First-principles data

r²SCAN + spin-orbit coupling gives holes in rhombohedral CuGePS in R3m (remark: The undoped crystal's own electrons and holes change the coefficient by 10 μV/K or more up to 10¹⁹ per cm³ at 300 K, up to 10²⁰ at 600 K and up to 10²⁰ at 900 K, and the second set's often at heavier doping and lower temperature too. Those values, of which some even have their sign reversed, hang on the gap, and on giving electrons and holes the same relaxation time. r2SCAN usually makes a gap too narrow. HSE06 gives these bands a gap of 0.63 eV) a thermopower at 600 K for a doping level of 1e+18 cm⁻³ of -77 uV/K, a thermopower at 600 K for a doping level of 1e+19 cm⁻³ of -60 uV/K, a thermopower at 600 K for a doping level of 1e+20 cm⁻³ of 90 uV/K and a thermopower at 600 K for a doping level of 1e+21 cm⁻³ of 75 uV/K.
HSE06 + spin-orbit coupling predicts that electrons in rhombohedral SrCa8Sb6 in R-3 has a thermopower at 600 K for a doping level of 1e+18 cm⁻³ of -636 uV/K, a thermopower at 600 K for a doping level of 1e+19 cm⁻³ of -438 uV/K, a thermopower at 600 K for a doping level of 1e+20 cm⁻³ of -247 uV/K and a thermopower at 600 K for a doping level of 1e+21 cm⁻³ of -86 uV/K.
HSE06 + spin-orbit coupling predicts that holes in monoclinic SiTeS in P21/c has a thermopower at 600 K for a doping level of 1e+18 cm⁻³ of 761 uV/K, a thermopower at 600 K for a doping level of 1e+19 cm⁻³ of 562 uV/K, a thermopower at 600 K for a doping level of 1e+20 cm⁻³ of 365 uV/K and a thermopower at 600 K for a doping level of 1e+21 cm⁻³ of 172 uV/K.
r²SCAN + spin-orbit coupling predicts that electrons in monoclinic KH4C2PO6 in P21 (remark: The electrons are so heavy that they may hop rather than move in bands, which the calculation assumes) has a thermopower at 600 K for a doping level of 1e+18 cm⁻³ of -798 uV/K, a thermopower at 600 K for a doping level of 1e+19 cm⁻³ of -599 uV/K, a thermopower at 600 K for a doping level of 1e+20 cm⁻³ of -400 uV/K and a thermopower at 600 K for a doping level of 1e+21 cm⁻³ of -198 uV/K.
r²SCAN + spin-orbit coupling predicts that holes in orthorhombic In2GeS4 in Pnma (remark: The undoped crystal's own electrons and holes change the coefficient by 10 μV/K or more up to 10¹⁸ per cm³ at 900 K, and the second set's often at heavier doping and lower temperature too. Those values hang on the gap, and on giving electrons and holes the same relaxation time. r2SCAN usually makes a gap too narrow. HSE06 gives these bands a gap of 1.30 eV) has a thermopower at 600 K for a doping level of 1e+18 cm⁻³ of 606 uV/K, a thermopower at 600 K for a doping level of 1e+19 cm⁻³ of 410 uV/K, a thermopower at 600 K for a doping level of 1e+20 cm⁻³ of 223 uV/K and a thermopower at 600 K for a doping level of 1e+21 cm⁻³ of 53 uV/K.
HSE06 + spin-orbit coupling predicts that electrons in AgBS2 in R3c has a thermopower at 600 K for a doping level of 1e+18 cm⁻³ of -734 uV/K, a thermopower at 600 K for a doping level of 1e+19 cm⁻³ of -536 uV/K, a thermopower at 600 K for a doping level of 1e+20 cm⁻³ of -338 uV/K and a thermopower at 600 K for a doping level of 1e+21 cm⁻³ of -143 uV/K.
r²SCAN + spin-orbit coupling gives electrons in cubic Zn4B6O13 in I-43m a thermopower at 600 K for a doping level of 1e+18 cm⁻³ of -526 uV/K, a thermopower at 600 K for a doping level of 1e+19 cm⁻³ of -330 uV/K, a thermopower at 600 K for a doping level of 1e+20 cm⁻³ of -150 uV/K and a thermopower at 600 K for a doping level of 1e+21 cm⁻³ of -39 uV/K.
r²SCAN + spin-orbit coupling gives electrons in trigonal La3PdGa5O14 in P321 (remark: The electrons are so heavy that they may hop rather than move in bands, which the calculation assumes) a thermopower at 600 K for a doping level of 1e+18 cm⁻³ of -793 uV/K, a thermopower at 600 K for a doping level of 1e+19 cm⁻³ of -594 uV/K, a thermopower at 600 K for a doping level of 1e+20 cm⁻³ of -395 uV/K and a thermopower at 600 K for a doping level of 1e+21 cm⁻³ of -194 uV/K.
r²SCAN + spin-orbit coupling gives holes in cubic YbPo in Fm-3m (remark: The undoped crystal's own electrons and holes change the coefficient by 10 μV/K or more up to 10²¹ per cm³ at 300 K, up to 10²¹ at 600 K and up to 10²¹ at 900 K, and the second set's often at heavier doping and lower temperature too. Those values, of which some even have their sign reversed, hang on the overlap, and on giving electrons and holes the same relaxation time. r2SCAN can close a real gap. HSE06 gives these bands a gap of 0.45 eV; The holes are so heavy that they may hop rather than move in bands, which the calculation assumes) a thermopower at 600 K for a doping level of 1e+18 cm⁻³ of -76 uV/K, a thermopower at 600 K for a doping level of 1e+19 cm⁻³ of -76 uV/K, a thermopower at 600 K for a doping level of 1e+20 cm⁻³ of -77 uV/K and a thermopower at 600 K for a doping level of 1e+21 cm⁻³ of -86 uV/K.
HSE06 + spin-orbit coupling predicts that electrons in monoclinic Zr2O(AsO4)2 in C2/m has a thermopower at 600 K for a doping level of 1e+18 cm⁻³ of -814 uV/K, a thermopower at 600 K for a doping level of 1e+19 cm⁻³ of -616 uV/K, a thermopower at 600 K for a doping level of 1e+20 cm⁻³ of -418 uV/K and a thermopower at 600 K for a doping level of 1e+21 cm⁻³ of -223 uV/K.
HSE06 + spin-orbit coupling gives holes in BiGa2OF7 in Imm2 a thermopower at 600 K for a doping level of 1e+18 cm⁻³ of 786 uV/K, a thermopower at 600 K for a doping level of 1e+19 cm⁻³ of 588 uV/K, a thermopower at 600 K for a doping level of 1e+20 cm⁻³ of 390 uV/K and a thermopower at 600 K for a doping level of 1e+21 cm⁻³ of 190 uV/K.
r²SCAN + spin-orbit coupling predicts that holes in BaH2SiP4O14 in P-1 (remark: The holes are so heavy that they may hop rather than move in bands, which the calculation assumes) has a thermopower at 600 K for a doping level of 1e+18 cm⁻³ of 804 uV/K, a thermopower at 600 K for a doping level of 1e+19 cm⁻³ of 606 uV/K, a thermopower at 600 K for a doping level of 1e+20 cm⁻³ of 407 uV/K and a thermopower at 600 K for a doping level of 1e+21 cm⁻³ of 207 uV/K.
HSE06 + spin-orbit coupling predicts that electrons in orthorhombic Ag2SO4 has a thermopower at 600 K for a doping level of 1e+18 cm⁻³ of -489 uV/K, a thermopower at 600 K for a doping level of 1e+19 cm⁻³ of -294 uV/K and a thermopower at 600 K for a doping level of 1e+20 cm⁻³ of -121 uV/K.
r²SCAN + spin-orbit coupling predicts that holes in tetragonal Cu2AuAsSe4 in I-42m (remark: The undoped crystal's own electrons and holes change the coefficient by 10 μV/K or more up to 10²¹ per cm³ at 300 K, up to 10²¹ at 600 K and up to 10²¹ at 900 K, and the second set's often at heavier doping and lower temperature too. Those values hang on the overlap, and on giving electrons and holes the same relaxation time. r2SCAN can close a real gap) has a thermopower at 600 K for a doping level of 1e+18 cm⁻³ of 36 uV/K, a thermopower at 600 K for a doping level of 1e+19 cm⁻³ of 36 uV/K, a thermopower at 600 K for a doping level of 1e+20 cm⁻³ of 41 uV/K and a thermopower at 600 K for a doping level of 1e+21 cm⁻³ of 60 uV/K.
HSE06 + spin-orbit coupling gives electrons in orthorhombic CaSn2O3 in Pnma a thermopower at 600 K for a doping level of 1e+18 cm⁻³ of -512 uV/K, a thermopower at 600 K for a doping level of 1e+19 cm⁻³ of -315 uV/K and a thermopower at 600 K for a doping level of 1e+20 cm⁻³ of -134 uV/K.
HSE06 + spin-orbit coupling gives holes in trigonal CaAg2Te2 in P-3m1 a thermopower at 600 K for a doping level of 1e+18 cm⁻³ of 522 uV/K, a thermopower at 600 K for a doping level of 1e+19 cm⁻³ of 332 uV/K, a thermopower at 600 K for a doping level of 1e+20 cm⁻³ of 181 uV/K and a thermopower at 600 K for a doping level of 1e+21 cm⁻³ of 57 uV/K.
HSE06 + spin-orbit coupling predicts that electrons in Ba2GaGeN in P21/m has a thermopower at 600 K for a doping level of 1e+18 cm⁻³ of 29 uV/K, a thermopower at 600 K for a doping level of 1e+19 cm⁻³ of -319 uV/K, a thermopower at 600 K for a doping level of 1e+20 cm⁻³ of -185 uV/K and a thermopower at 600 K for a doping level of 1e+21 cm⁻³ of -54 uV/K.
HSE06 + spin-orbit coupling gives holes in Sr3Si2P4 in C2/c a thermopower at 600 K for a doping level of 1e+18 cm⁻³ of 668 uV/K, a thermopower at 600 K for a doping level of 1e+19 cm⁻³ of 470 uV/K, a thermopower at 600 K for a doping level of 1e+20 cm⁻³ of 273 uV/K and a thermopower at 600 K for a doping level of 1e+21 cm⁻³ of 91 uV/K.
HSE06 + spin-orbit coupling gives holes in orthorhombic MgZr2O5 in Cmcm a thermopower at 600 K for a doping level of 1e+18 cm⁻³ of 773 uV/K, a thermopower at 600 K for a doping level of 1e+19 cm⁻³ of 575 uV/K, a thermopower at 600 K for a doping level of 1e+20 cm⁻³ of 378 uV/K and a thermopower at 600 K for a doping level of 1e+21 cm⁻³ of 194 uV/K.
HSE06 + spin-orbit coupling predicts that electrons in monoclinic SbP3O9 in Cc has a thermopower at 600 K for a doping level of 1e+18 cm⁻³ of -683 uV/K, a thermopower at 600 K for a doping level of 1e+19 cm⁻³ of -485 uV/K, a thermopower at 600 K for a doping level of 1e+20 cm⁻³ of -290 uV/K and a thermopower at 600 K for a doping level of 1e+21 cm⁻³ of -106 uV/K.
r²SCAN + spin-orbit coupling gives holes in monoclinic In(TeO3)Cl in P21/c a thermopower at 600 K for a doping level of 1e+18 cm⁻³ of 767 uV/K, a thermopower at 600 K for a doping level of 1e+19 cm⁻³ of 569 uV/K, a thermopower at 600 K for a doping level of 1e+20 cm⁻³ of 371 uV/K and a thermopower at 600 K for a doping level of 1e+21 cm⁻³ of 179 uV/K.
r²SCAN + spin-orbit coupling gives holes in RuAsP in Pmn21 (remark: The undoped crystal's own electrons and holes change the coefficient by 10 μV/K or more up to 10¹⁸ per cm³ at 600 K and up to 10¹⁹ at 900 K, and the second set's often at heavier doping and lower temperature too. Those values hang on the gap, and on giving electrons and holes the same relaxation time. r2SCAN usually makes a gap too narrow. HSE06 gives these bands a gap of 0.98 eV) a thermopower at 600 K for a doping level of 1e+18 cm⁻³ of 546 uV/K, a thermopower at 600 K for a doping level of 1e+19 cm⁻³ of 478 uV/K, a thermopower at 600 K for a doping level of 1e+20 cm⁻³ of 296 uV/K and a thermopower at 600 K for a doping level of 1e+21 cm⁻³ of 156 uV/K.
r²SCAN + spin-orbit coupling predicts that holes in Ba2SrHf2O7 in I4/mmm has a thermopower at 600 K for a doping level of 1e+18 cm⁻³ of 840 uV/K, a thermopower at 600 K for a doping level of 1e+19 cm⁻³ of 641 uV/K, a thermopower at 600 K for a doping level of 1e+20 cm⁻³ of 443 uV/K and a thermopower at 600 K for a doping level of 1e+21 cm⁻³ of 246 uV/K.
HSE06 + spin-orbit coupling gives holes in orthorhombic ScNbO4 in Pnc2 (remark: The holes are so heavy that they may hop rather than move in bands, which the calculation assumes) a thermopower at 600 K for a doping level of 1e+18 cm⁻³ of 842 uV/K, a thermopower at 600 K for a doping level of 1e+19 cm⁻³ of 643 uV/K, a thermopower at 600 K for a doping level of 1e+20 cm⁻³ of 445 uV/K and a thermopower at 600 K for a doping level of 1e+21 cm⁻³ of 249 uV/K.
r²SCAN + spin-orbit coupling predicts that electrons in Er(OH)2Cl in P21/m has a thermopower at 600 K for a doping level of 1e+18 cm⁻³ of -595 uV/K, a thermopower at 600 K for a doping level of 1e+19 cm⁻³ of -397 uV/K, a thermopower at 600 K for a doping level of 1e+20 cm⁻³ of -209 uV/K and a thermopower at 600 K for a doping level of 1e+21 cm⁻³ of -75 uV/K.
r²SCAN + spin-orbit coupling gives holes in Ba3SnO in Imma (remark: The undoped crystal's own electrons and holes change the coefficient by 10 μV/K or more up to 10¹⁹ per cm³ at 300 K, up to 10²⁰ at 600 K and up to 10²⁰ at 900 K, and the second set's often at heavier doping and lower temperature too. Those values hang on the gap, and on giving electrons and holes the same relaxation time. r2SCAN can close a real gap) a thermopower at 600 K for a doping level of 1e+18 cm⁻³ of 29 uV/K, a thermopower at 600 K for a doping level of 1e+19 cm⁻³ of 51 uV/K, a thermopower at 600 K for a doping level of 1e+20 cm⁻³ of 99 uV/K and a thermopower at 600 K for a doping level of 1e+21 cm⁻³ of 69 uV/K.
HSE06 + spin-orbit coupling gives electrons in Al(OH)2Cl·2H2O in C2/c a thermopower at 600 K for a doping level of 1e+18 cm⁻³ of -490 uV/K, a thermopower at 600 K for a doping level of 1e+19 cm⁻³ of -295 uV/K and a thermopower at 600 K for a doping level of 1e+20 cm⁻³ of -122 uV/K.
r²SCAN + spin-orbit coupling gives holes in orthorhombic La2Al4O9 in Pbam (remark: The holes are so heavy that they may hop rather than move in bands, which the calculation assumes) a thermopower at 600 K for a doping level of 1e+18 cm⁻³ of 814 uV/K, a thermopower at 600 K for a doping level of 1e+19 cm⁻³ of 615 uV/K, a thermopower at 600 K for a doping level of 1e+20 cm⁻³ of 417 uV/K and a thermopower at 600 K for a doping level of 1e+21 cm⁻³ of 217 uV/K.
HSE06 + spin-orbit coupling gives electrons in orthorhombic Cd2ZnTe2Se in Cmc21 a thermopower at 600 K for a doping level of 1e+18 cm⁻³ of -305 uV/K and a thermopower at 600 K for a doping level of 1e+19 cm⁻³ of -132 uV/K.
r²SCAN + spin-orbit coupling gives electrons in AgHg2AlS4 in I-42m (remark: The undoped crystal's own electrons and holes change the coefficient by 10 μV/K or more up to 10¹⁸ per cm³ at 900 K, and the second set's often at heavier doping and lower temperature too. Those values hang on the gap, and on giving electrons and holes the same relaxation time. r2SCAN usually makes a gap too narrow. HSE06 gives these bands a gap of 1.55 eV) a thermopower at 600 K for a doping level of 1e+18 cm⁻³ of -341 uV/K, a thermopower at 600 K for a doping level of 1e+19 cm⁻³ of -161 uV/K and a thermopower at 600 K for a doping level of 1e+20 cm⁻³ of -53 uV/K.
r²SCAN + spin-orbit coupling predicts that holes in AgCd2AlTe4 in I-42m has a thermopower at 600 K for a doping level of 1e+18 cm⁻³ of 585 uV/K, a thermopower at 600 K for a doping level of 1e+19 cm⁻³ of 389 uV/K, a thermopower at 600 K for a doping level of 1e+20 cm⁻³ of 206 uV/K and a thermopower at 600 K for a doping level of 1e+21 cm⁻³ of 74 uV/K.
r²SCAN + spin-orbit coupling predicts that electrons in monoclinic BiAuOS in C2/m (remark: The undoped crystal's own electrons and holes change the coefficient by 10 μV/K or more up to 10¹⁹ per cm³ at 300 K, up to 10²⁰ at 600 K and up to 10²⁰ at 900 K, and the second set's often at heavier doping and lower temperature too. Those values, of which some even have their sign reversed, hang on the overlap, and on giving electrons and holes the same relaxation time. r2SCAN can close a real gap. HSE06 gives these bands a gap of 0.03 eV) has a thermopower at 600 K for a doping level of 1e+18 cm⁻³ of 50 uV/K, a thermopower at 600 K for a doping level of 1e+19 cm⁻³ of 45 uV/K and a thermopower at 600 K for a doping level of 1e+20 cm⁻³ of -21 uV/K.